Formula & Symmetry & Theory & Calculated minimum vertical band gap [eV] \\
\hline
ordered SnS$_{1.5}$Se$_{0.5}$ & #164 & HSE06+D3(BJ) & 2.089 \\